CdZn3Se3Te (P3m1), +0.75% uniaxial strain along [11-20]; optPBE-vdW; volume: 27.0 Å³ per atom